Within PBE0, farringtonite magnesium phosphate is found to have a cell volume (26 atoms) of 319.5 Å³.

Within DFT (r2SCAN), B2 cobalt aluminide [Pm-3m] is found to have a cell volume (Z = 1) of 22.50 Å³.

calcium pyroantimonate [P2_1] was studied in r2SCAN+D3(BJ)-ATM, where its cell volume (Z = 4) equals 559.3 Å³ and its volume per atom equals 12.71 Å³.

Al2GaInP3As [Cm] was studied in PET-OMat-S (machine-learned potential), where its cell volume (16 atoms) equals 364.0 Å³.

Within DFT (r2SCAN), OsPbNa2O6 [C2/m] is found to have a cell volume of 272.2 Å³, a number of formula units Z of 2 and a volume per atom of 13.61 Å³.

Fe16Nb6Si7 [Fm-3m] was studied in DFT-PBE, where its cell volume equals 1414 Å³ and its number of atoms in the cell equals 116.

Within vdW-DF3-opt1, Zn3Hg2S3Te2 [R3m] is found to have a cell volume (hexagonal axes) of 756.7 Å³ and a number of formula units Z of 3.

Within PET-MAD-S 1.6+D3(BJ) (machine-learned potential), KPN2 [Fd-3m] is found to have a cell volume (Z = 8) of 404.1 Å³ and a volume per atom of 12.63 Å³.

Within r2SCAN+D3(BJ), Al3Hg3Sb3SO2 [Cm] is found to have a cell volume of 634.7 Å³ and a number of atoms in the cell of 24.

Within r2SCAN+D3(BJ)-ATM, LiRbTeO4 [I-4] is found to have a cell volume (Z = 2) of 253.5 Å³.

Within r2SCAN+rVV10, PbAu5 [P-62m] is found to have a cell volume of 118.6 Å³, a number of formula units Z of 1 and a volume per atom of 19.77 Å³.

Within rev-vdW-DF2, LaSnSe [P4/nmm] is found to have a cell volume of 168.8 Å³ and a number of formula units Z of 2.

NbNi2O5 [Pbcn] was studied in r2SCAN+U, where its cell volume (Z = 8) equals 678.4 Å³.

Within DFT (r2SCAN), AmPaO4 [P4/mmm] is found to have a cell volume (6 atoms) of 80.46 Å³ and a volume per atom of 13.41 Å³.

Within DFT (r2SCAN), MgHgTe2 [Pmn21] is found to have a cell volume of 276.9 Å³ and a number of formula units Z of 2.

Within SevenNet-l3i5 (machine-learned potential), Co2RuTa [P4/mmm] is found to have a cell volume of 52.83 Å³ and a number of formula units Z of 1.

Within DFT (r2SCAN), SnVZr [P4/nmm] is found to have a cell volume of 120.1 Å³ and a number of atoms in the cell of 6.

hcp gold was studied in DFT (r2SCAN), where its cell volume equals 35.20 Å³, its number of atoms in the cell equals 2 and its volume per atom equals 17.60 Å³.

Mg2AgTlS4 [I-42m] was studied in DFT (r2SCAN), where its cell volume equals 385.8 Å³ and its number of atoms in the cell equals 16.

BeZnGe2As4 [I-42m] was studied in DFT (r2SCAN), where its cell volume equals 336.8 Å³, its number of formula units Z equals 2 and its volume per atom equals 21.05 Å³.

Ca2LaZn2 [Cmcm] was studied in DFT (r2SCAN), where its cell volume (20 atoms) equals 570.8 Å³ and its volume per atom equals 28.54 Å³.

Within HISS+SOC, LaAg3Si2 [Cmmm] is found to have a cell volume of 233.6 Å³ and a number of formula units Z of 2.

WMo3Ta2 [Cmmm] was studied in DFT (r2SCAN), where its cell volume equals 196.0 Å³ and its number of atoms in the cell equals 12.

Al2PAs [P1] was studied in hybrid DFT (HSE06), where its cell volume equals 345.9 Å³ and its number of formula units Z equals 4.